First-principles data

tetragonal LiPd4H3 in No. 119
functional: DFT (PBEsol)
unit cell volume (Z = 2): 159.5 Å³

trigonal GaAlPAs in No. 156
functional: DFT (PBEsol)
unit cell volume: 172.1 Å³
number of formula units Z: 2